Calculated properties

Task: estimate the SevenNet-l3i5 (machine-learned potential) result for HfSi₂CGe₂ (space group P3m1, No. 156).
Answer: unit cell volume 102.4 Å³ and number of atoms in the cell 6

Task: estimate the r2SCAN meta-GGA result for Ni₂Pt₅Ga (space group Pbam, No. 55).
Answer: unit cell volume 225.4 Å³, number of formula units Z 2 and volume per atom 14.09 Å³

Q: What does WC give for fcc Al?
A: The unit cell volume is 65.13 Å³ and the number of atoms in the cell is 4.

Task: estimate the PET-OMat-S (machine-learned potential) result for BaCaZr2O6 (space group Imm2).
Answer: unit cell volume 285.6 Å³ and number of formula units Z 2

Task: estimate the PBEsol+D3 result for Mg₂Zn₂Se₃Te (space group Cm, No. 8).
Answer: unit cell volume 410.0 Å³, number of formula units Z 2 and volume per atom 25.62 Å³

Task: estimate the HSE06 hybrid DFT result for MgHg₂ZnS₄ (space group R3m, No. 160).
Answer: unit cell volume (hexagonal axes) 565.5 Å³ and number of formula units Z 3

Task: estimate the r2SCAN meta-GGA result for TaFeCoZn (space group F-43m).
Answer: unit cell volume (16 atoms) 209.0 Å³

Task: estimate the optB88-vdW result for merenskyite (PdTe₂).
Answer: unit cell volume (3 atoms) 77.70 Å³ and volume per atom 25.90 Å³